DFT results

We ran r2SCAN meta-GGA on V_Ag (q = 0) in a sheet of AgCoCl3 (20 atoms per supercell) (remark: not the ground state) and found that its z_max − z_min of the atomic positions is 7.927 Å, its average nearest-neighbor outward relaxation at the defect site is -0.101 Å and its greatest distance moved by any host atom is 0.263 Å.